ZnGa2 [Fm-3m]
functional: DFT-PBEsol
volume: 17.8 Å³/atom

Ba2BiTaO6 [C2/m]
functional: DFT-PBE
shear modulus (Hill average): 45.87 GPa
Young's modulus (Hill average): 122.4 GPa
energy relative to the Fm-3m structure: -20.61 meV/atom
Poisson's ratio (Hill average): 0.334
longitudinal speed of sound in a polycrystal: 4.845 km/s